r2SCAN gives alpha-NaFeO2 (R-3m) a cell volume V (hexagonal axes, 12 atoms) of 126.4 Å³.
LAK gives cubic Sr3InO (Pm-3m) a cell volume V (5 atoms) of 146.1 Å³ and a volume per atom of 29.21 Å³.
r2SCAN predicts that triclinic Y8C3Te2 (P-1) has a cell volume V of 334.8 Å³, a number of atoms in the cell of 13 and a volume per atom of 25.75 Å³.
r2SCAN gives cubic Sc3Zn (Pm-3m) a cell volume of 84.80 Å³ and a number of formula units Z of 1.
r2SCAN predicts that Ba2Y2S5 (C2/m) has a unit-cell volume of 1052 Å³ and a number of formula units Z of 4.
r2SCAN predicts that cubic elemental tantalum (Im-3m) has a unit cell volume of 36.10 Å³, a number of atoms in the cell of 2 and a volume per atom of 18.05 Å³.
r2SCAN predicts that orthorhombic SrSn4Se5 (Immm) has a cell volume of 563.5 Å³ and a number of formula units Z of 2.
r2SCAN predicts that monoclinic In3Cu5O4 (Cm) has a conventional cell volume (Z = 2) of 379.9 Å³ and a volume per atom of 15.83 Å³.
PBEsol predicts that orthorhombic ThBi (Imma) has a cell volume V (Z = 8) of 470.8 Å³.
r2SCAN predicts that Nb3Pd (Pm-3n) has a unit cell volume (Z = 2) of 138.6 Å³.
PBEsol predicts that trigonal MgZnSe2 (P3m1) has a volume of the conventional unit cell of 97.04 Å³, a number of formula units Z of 1 and a volume per atom of 24.26 Å³.
PET-OMat-S (machine-learned potential) gives MgCuAgSiSe4 (I-4) a conventional cell volume (Z = 2) of 384.8 Å³.
PET-MAD-S 1.6 (machine-learned potential) gives geikielite (magnesium titanium trioxide) a volume of the unit cell (hexagonal axes) of 306.7 Å³ and a number of atoms in the cell of 30.
r2SCAN+rVV10 predicts that BaSe·2H2O (P4mm) has a cell volume V (8 atoms) of 107.3 Å³.
r2SCAN+rVV10 gives C8H5NO6 (C2/c) a unit cell volume (80 atoms) of 828.8 Å³ and a volume per atom of 10.36 Å³.
r2SCAN gives orthorhombic osmium diantimonide (Pnnm) a unit-cell volume (Z = 2) of 130.1 Å³.
optB88-vdW predicts that HfRh (Pm-3m) has a unit cell volume of 34.68 Å³, a number of atoms in the cell of 2 and a volume per atom of 17.34 Å³.
PET-MAD-S 1.6+D3(BJ) (machine-learned potential) gives cadmium thiogallate (CdGa2S4) a cell volume (Z = 2) of 312.6 Å³ and a volume per atom of 22.33 Å³.
PBE predicts that orthorhombic SnGeS4 (Cmmm) has a cell volume V of 269.3 Å³, a number of formula units Z of 2 and a volume per atom of 22.44 Å³.
HSE06+D3 gives Nb3Br8 (R-3m) a conventional cell volume (hexagonal axes, Z = 6) of 1616 Å³ and a volume per atom of 24.49 Å³.
HSE06 predicts that L21 Fe2MnSi has a unit-cell volume (Z = 4) of 207.7 Å³.
r2SCAN gives cubic LiMgNiPt (F-43m) a volume of the unit cell (16 atoms) of 212.8 Å³.
PBEsol predicts that hexagonal CaLaGdCu6 (P6/mmm) has a cell volume V of 338.6 Å³ and a number of formula units Z of 2.
PBEsol gives orthorhombic Ga2B3P5 (Imm2) a unit cell volume (Z = 2) of 291.0 Å³.